DFT results

- monoclinic Bi₂In₄S₉ (P2₁/m, #11): r²SCAN+rVV10 calculated band gap 2.0 eV
- rhombohedral Y₃MnCo₈ (R3m, #160): r2SCAN volume 15 Å³ per atom